DFT-r2SCAN run on Li2Pd(IO3)6 in P3 finished: formation energy from the elements = -0.55 eV atom⁻¹